{"compound": "Bi1 In4 Sb2 Se1", "space_group": "I4̄2m", "method": "PET-OMAD-S (machine-learned potential)", "unit cell volume [Å³]": 554.8, "number of atoms in the cell": 16, "volume per atom [Å³]": 34.67}
{"compound": "Ag2 In2 Pd1 Sc1", "space_group": "I4/mmm", "method": "MACE-MPA-0 (machine-learned potential)", "remark": "doubtful: it relaxed to a cell whose proportions differ from the given one's by over 8%", "cell volume V (24 atoms) [Å³]": 472.7, "volume per atom [Å³]": 19.69}
{"compound": "magnetite (Fe₃O₄)", "space_group": "Fd3̄m", "method": "PBE+D3", "remark": "D3 may have made this false", "unit-cell volume [Å³]": 579.6, "number of atoms in the cell": 56}
{"compound": "PtAuZn2Ge2", "space_group": "R3m", "method": "DFT-PBE", "unit cell volume (hexagonal axes, 18 atoms) [Å³]": 341.9}
{"compound": "F3 N1 Zn3", "space_group": "Pm3̄m", "method": "DFT-r2SCAN", "cell volume (Z = 1) [Å³]": 76.30, "volume per atom [Å³]": 10.90}
{"compound": "Mn4 Pb1 Te20 Y3", "space_group": "Pmm2", "method": "r2SCAN+rVV10", "unit-cell volume [Å³]": 884.8, "number of atoms in the cell": 28, "volume per atom [Å³]": 31.60}
{"compound": "1:2 ordered perovskite Ba₃MgNb₂O₉", "method": "DFT-HSE06", "volume of the conventional unit cell [Å³]": 204.1, "number of atoms in the cell": 15}
{"compound": "Li4 P2 Sr1", "space_group": "R3̄m", "method": "r2SCAN+rVV10", "cell volume V (hexagonal axes) [Å³]": 370.9, "number of atoms in the cell": 21}
{"compound": "ordered Mg₀.₅Zn₀.₅O", "space_group": "Cmmm", "method": "DFT-r2SCAN", "unit-cell volume (16 atoms) [Å³]": 197.5}
{"compound": "Cl1 Cs5 F4", "space_group": "C2/m", "method": "r2SCAN+D3(BJ)-ATM", "unit-cell volume (20 atoms) [Å³]": 590.4}
{"compound": "Mn2Co5Pt", "space_group": "P4mm", "method": "DFT-PBEsol", "unit cell volume (Z = 1) [Å³]": 93.06}
{"compound": "Co1 Mn2 Pd1", "space_group": "P4/mmm", "method": "DFT-r2SCAN", "unit cell volume [Å³]": 53.48, "number of formula units Z": 1}